Calculated properties

Compound	Symmetry	expt.	Method	R2SCAN gap without the coupling [eV]
anorpiment (As2S3)	-	As2S3 (amorphous): optical gap 2.3 eV (absorption edge, glass)	r²SCAN	2.05
orthorhombic PbSn3Te4	Cmmm, #65	-	r²SCAN	0.13